First-principles data

| Formula | Space group | Theory | Remark | Magnetic moment per formula unit [μB] |
|---|---|---|---|---|
| monoclinic MnLiOCl | C2/m, monoclinic | r²SCAN | - | 0.00 |
| monoclinic Ga3AsS3 | Cm, monoclinic | r2SCAN+rVV10 | - | 0.00 |
| monoclinic Bi2AgTe4 | C2/m, monoclinic | r2SCAN+rVV10 | - | 0.00 |
| cubic CoCs3F6 | Fm-3m, cubic | r²SCAN | not the ground state | 4.0 |
| 2H-NbS2 | - | r²SCAN | - | 0.00 |
| monoclinic SrCO3 | C2/c, monoclinic | r²SCAN | - | 0.00 |
| rhombohedral PdRh3Ba2 | R-3m, rhombohedral | r2SCAN+rVV10 | the magnetic order is undecided | 1.04 |
| hexagonal NiTeO3 | P63, hexagonal | r2SCANh | - | 0.00 |
| orthorhombic InScS3 | Fddd, orthorhombic | r²SCAN | - | 0.00 |
| cubic Zn4Se3S | P-43m, cubic | r²SCAN | - | 0.00 |
| cubic GaPrO3 | Pm-3m, cubic | GGA-PBEsol | another spin order may be lower | 2.0 |
| hexagonal Be4MoNbC4 | P63/mmc, hexagonal | r²SCAN | - | 0.00 |
| hexagonal Li5N | P6/mmm, hexagonal | r²SCAN | - | 0.00 |
| tetragonal NiCaO2 | P4/mmm, tetragonal | LDA | - | 0.41 |
| DyCu3Ga2 | P6/mmm | r²SCAN | 4f moments left out | 0.00 |
| Y3CoAl3 | C2/m | r²SCAN | - | 0.00 |
| SrEuSn2O6 | Cmmm | r²SCAN | the magnetic order is undecided | 6.83 |
| D022 Ni3V | I4/mmm, tetragonal | vdW-DF2 | - | 0.00 |
| hexagonal BeTe | P63mc, hexagonal | r²SCAN | - | 0.00 |
| magnetite (Fe3O4) | - | BLYP | - | 4.00 |
| tetragonal Pt2RhFe5 | I4/mmm, tetragonal | MS-PBEl | another spin order may be lower | 15.66 |
| tetragonal RuCeSiH | P4/nmm, tetragonal | PBEsol+SOC | - | 0.34 |
| rhombohedral FeScO3 | R-3c, rhombohedral | WC | another spin order may be lower | 3.42 |
| trigonal Ni4AgCo5 | P3m1, trigonal | GGA-PBE | another spin order may be lower | 11.03 |
| hexagonal LaCs2IO6 | P63mc, hexagonal | r2SCAN+rVV10 | - | 0.00 |
| orthorhombic HgTl2Br4 | Pbam, orthorhombic | GGA-PBEsol | - | 0.00 |
| orthorhombic MoThSi2 | Cmcm, orthorhombic | r²SCAN | - | 0.00 |
| tetragonal AlCuCo2 | I4/mmm, tetragonal | WC | - | 2.10 |
| cubic Zn8Ni24N7 | Pm-3m, cubic | r²SCAN | the magnetic order is undecided | 4.16 |
| cubic BeNi3 | Pm-3m, cubic | GGA-PBE | - | 1.23 |
| BaBeTiO4 | P3 | r²SCAN | - | 0.00 |
| orthorhombic NiFe2Si | Imm2, orthorhombic | r²SCAN | another spin order may be lower | 5.40 |